Simulation summary

With r2SCAN, we obtain for Pd4CuInP (P4/mmm) a permittivity at 633 nm (ε1) of -2.0 and a permittivity at 633 nm (ε2) of 20.